DFT results

DFT-r2SCAN run on Ti5Si5Se4S (space group P4/n) finished: unit cell volume (30 atoms) = 488.7 Å³
MACE-MPA-0 (machine-learned potential) run on C2TaZr (space group P4/nmm, no. 129) finished: unit cell volume = 96.62 Å³, number of formula units Z = 2
DFT-r2SCAN run on AlInLa2O6 (space group R-3, no. 148) finished: unit cell volume (hexagonal axes) = 373.6 Å³, number of formula units Z = 3
r2SCAN+D4 run on BaBr3H3O3Sr2 (space group R3, no. 146) finished: volume of the conventional unit cell (hexagonal axes, Z = 3) = 726.9 Å³, volume per atom = 20.19 Å³
DFT-r2SCAN run on AlGa2NP2 (space group I-4m2, no. 119) finished: volume of the conventional unit cell (12 atoms) = 204.4 Å³, volume per atom = 17.03 Å³
rigid-ion Morse (force field) run on tin dioxide (SnO2) (space group C2/c, no. 15) finished: cell volume = 402.6 Å³, number of atoms in the cell = 24
DFT-PBEsol run on TaNbN (space group P31m) finished: unit cell volume = 118.3 Å³, number of atoms in the cell = 9
DFT-r2SCAN run on Mg2Pt3Ti (space group P4/mmm, no. 123) finished: unit cell volume = 92.82 Å³, number of formula units Z = 1
r2SCAN+rVV10 run on KZr2TaS6 (space group P-31m) finished: unit-cell volume (Z = 1) = 260.9 Å³
rev-vdW-DF2 run on AlInSe4Zn (space group I-4, no. 82) finished: unit-cell volume (14 atoms) = 361.2 Å³, volume per atom = 25.80 Å³
r2SCAN, at 300 K with vibrations run on antifluorite sodium sulfide (space group Fm-3m, no. 225) finished: conventional cell volume (Z = 4) = 283.2 Å³
DFT-r2SCAN run on Mg2S2Se3Zn3 (space group Cm, no. 8) finished: volume of the conventional unit cell = 454.4 Å³, number of formula units Z = 2
MACE-MPA-0 (machine-learned potential) run on In4O8Sn (space group C2/m, no. 12) finished: volume of the unit cell (26 atoms) = 390.8 Å³
DFT-r2SCAN run on C4LaN8RbSi (space group I-4, no. 82) finished: unit cell volume (30 atoms) = 497.7 Å³
DFT-r2SCAN run on PdTe10Ti5 (space group Cm, no. 8) finished: conventional cell volume = 874.9 Å³, number of atoms in the cell = 32
HSE06+D3 run on Be3I4Br2 (space group I-42d) finished: unit cell volume (Z = 4) = 1011 Å³
BEEF-vdW run on In2La3S3Se3Y (space group Cm, no. 8) finished: volume of the unit cell (Z = 2) = 682.0 Å³
DFT-r2SCAN run on CoMnSe4Zn2 (space group P-42m, no. 111) (remark: doubtful: the cells may be in different spin or electronic states, so their differences needn't come from the stated change) finished: unit cell volume = 185.4 Å³, number of atoms in the cell = 8
DFT (LDA) run on AsBiLi2O6 (space group R3, no. 146) finished: volume of the unit cell (hexagonal axes, Z = 3) = 317.6 Å³
DFT-PBEsol run on ordered PbSi0.5Ge1.5 (space group Cm, no. 8) finished: unit cell volume (12 atoms) = 331.3 Å³, volume per atom = 27.61 Å³
r2SCAN+rVV10 run on BY (space group R-3m, no. 166) finished: cell volume (hexagonal axes, Z = 6) = 204.8 Å³, volume per atom = 17.07 Å³
DFT-r2SCAN run on BiO4Yb (space group Fddd, no. 70) finished: unit cell volume (Z = 8) = 597.1 Å³
WC run on Cu2La (space group P6/mmm, no. 191) finished: volume of the conventional unit cell (Z = 1) = 59.99 Å³
DFT (LDA) run on iron monosilicide (FeSi) (space group Fm-3m, no. 225) (remark: not the ground state; doubtful) finished: unit cell volume (Z = 4) = 95.74 Å³